Crystal; Symmetry; Method; Result
hexagonal NiS8Ta4; #194; r²SCAN; site moments (Ni) 1.23 μB
orthorhombic MoNa2O8PYb; #73; r²SCAN; site moments (Yb) 0.95 μB
trigonal I6Pu2Tl; #162; r2SCAN+rVV10; "site moments (Pu) 5.28 μB; site moments (I) -0.04 μB"
tetragonal Be12Mn; #139; r²SCAN; site moments (Mn) 2.77 μB